At the BLYP level, Mg2TeS in P-4m2 shows a conventional cell volume (4 atoms) of 116.9 Å³. According to r²SCAN, orthorhombic KPtO2 in Cmcm has a unit cell volume (16 atoms) of 308.8 Å³. According to GGA-PBEsol, trigonal CdHgZn2S4 in P3m1 has a unit cell volume of 175.9 Å³ and a number of formula units Z of 1. According to WC, B2 TiRu in Pm-3m has a unit-cell volume of 28.42 Å³ and a number of formula units Z of 1. According to PET-OMAD-S (machine-learned potential), orthorhombic HfSi6C7 in Imm2 has a cell volume of 308.9 Å³ and a number of formula units Z of 2. According to r2SCAN+rVV10, Ge2P2S6 in Pc has a unit cell volume (20 atoms) of 456.0 Å³. According to BEEF-vdW, monoclinic Ba2N2Cl in C2/c has a conventional cell volume (20 atoms) of 491.1 Å³. According to LDA, monoclinic CuBr3 in C2/m has a volume of the conventional unit cell (16 atoms) of 372.3 Å³. At the GGA-PBE level, zero-dimensional perovskite Cs4PbI6 shows a volume of the conventional unit cell (hexagonal axes, 66 atoms) of 3590 Å³. According to r²SCAN, monoclinic ZnSb4O9 in P2/c has a unit cell volume (28 atoms) of 370.7 Å³ and a volume per atom of 13.24 Å³. According to GGA-PBEsol, tetragonal CoNi2Ru in I4/mmm has a cell volume of 176.4 Å³ and a number of atoms in the cell of 16. At the r2SCAN+D3(BJ)-ATM level, tetragonal NbSbP2O10 in P4mm shows a unit cell volume (14 atoms) of 162.3 Å³. According to r²SCAN, tetragonal K2AlF5 in P4/mmm has a unit-cell volume of 128.1 Å³ and a number of atoms in the cell of 8. At the PET-OMat-S (machine-learned potential) level, orthorhombic Zn2VGe2 in Imm2 shows a unit-cell volume of 172.9 Å³ and a number of formula units Z of 2. According to LDA, monoclinic WMoS4 in Cm has a volume of the conventional unit cell of 202.5 Å³ and a number of atoms in the cell of 12. At the r²SCAN level, tetragonal Hf2WB2 in P4/mbm shows a cell volume (10 atoms) of 133.3 Å³. At the GGA-PBEsol level, Ag4Hg in Immm shows a volume of the conventional unit cell (Z = 2) of 174.3 Å³ and a volume per atom of 17.43 Å³. According to PET-OMat-S (machine-learned potential), tetragonal TiCr2Ga5 in I4/mmm (remark: not the ground state) has a unit cell volume of 242.4 Å³, a number of formula units Z of 2 and a volume per atom of 15.15 Å³. At the r²SCAN level, rhombohedral Sc2ZrTiN4 in R-3m shows a unit cell volume (hexagonal axes, 24 atoms) of 264.5 Å³. At the r²SCAN level, zinc-blende SnGe shows a unit cell volume (8 atoms) of 230.3 Å³. According to GFN1-xTB (tight binding), orthorhombic Sn3SiGe4 in Amm2 has a unit cell volume of 416.0 Å³, a number of atoms in the cell of 16 and a volume per atom of 26.00 Å³. According to GGA-PBEsol, hexagonal CsAgS in P6_3/mmc has a conventional cell volume (Z = 2) of 169.4 Å³. At the AM05 level, rock-salt CdTe in Fm-3m shows a cell volume V (Z = 4) of 218.6 Å³. At the AM05 level, rhombohedral PtTe in R-3m shows a cell volume (hexagonal axes, Z = 6) of 272.0 Å³.